DFT results

## Ba2Ag4Zn3Al [P-4m2]
r2SCAN meta-GGA results
field gradient Vzz (Ba): 2.10 ×10²¹ V/m²
field gradient's asymmetry (Ba): 0.96
quadrupole coupling size (Ba): 12.0 MHz
highest NQR line (Ba): 6.85 MHz
field gradient Vzz (Al): -0.59 ×10²¹ V/m²
field gradient's asymmetry (Al): 0.00

## Mo2S8TaV [Imm2], neutral Ta-on-Mo antisite (Ta_Mo), 24-atom cell, from the pure elements
r²SCAN+rVV10 results
remark: doubtful: it includes the strain energy of another functional's geometry
formation energy: -0.62 eV

## TiNb2Mo3Ga2 [C2], spin-orbit: if heavy
r²SCAN with the coupling to phonons results
Sommerfeld coefficient γ in r2SCAN, with any correction for spin-orbit coupling: 43.97 mJ/(mol K²)

## ZnBeTe2 [Pmn21], Li on Be's site, in the growth that favours it most
r²SCAN+rVV10 with HSE06 band edges results
formation energy with Fermi level in mid gap: -0.46 eV